r2SCAN0 run on zinc gold fluoride Zn2AuF5 [Cmcm] finished: total spin moment = 0.00 μB per formula unit